Computed values

| Formula | Symmetry | Functional | Magnetic moment [μB/formula unit] |
|---|---|---|---|
| LiTlOsCl6 | P-31c | r²SCAN+rVV10 | 0.00 |